Calculated properties

V₂Sr₃H₂O₅ [No. 71]; DFT-r2SCAN; net moment: 0.00 μB/atom
VTaC₂ [No. 166]; r2SCAN+rVV10; net moment: 0.00 μB/atom
Li4(PO4)F [Cc]; DFT-r2SCAN; net moment: 0.00 μB/atom
Sn₂BaAs₂ [No. 166]; rev-vdW-DF2; net moment: 0.00 μB/atom